Simulation summary

compound; space group; system; measured; theory; result
monoclinic Ga1 Se1; C2/m; -; Ga1 Se1 (phase not stated): refractive index 2.91 (single crystal, at 1060 nm, in the basal plane, 293 K), refractive index 2.46 (single crystal, at 3000 nm, along c); r2SCAN+rVV10 shifted to the HSE06 gap; "index of refraction for b-polarized light (589 nm) 2.88; real part of the refractive index for E ∥ c at 589 nm 2.92; refractive index n at 589 nm for polarisation normal to (100) 3.01"
monoclinic As1 Ge2 Te3 Y6; C2/m; -; -; r2SCAN+rVV10; occupied Te 5p band center relative to the Fermi level -3.89 eV
tetragonal As4 Cd2 Si1 Sn1; I-4; -; -; PET-OMAD-S (machine-learned potential); bulk modulus 58 GPa
hexagonal-diamond Ge; P63/mmc; point defect B_Ge; Ge (Fd-3m): defect level above the valence band 0.0104 eV (for B, 300 K, acceptor); r2SCAN with HSE06 band edges; "E(1−/0) - E_VBM 0.02 eV; E_CBM - E(1−/0) 0.37 eV"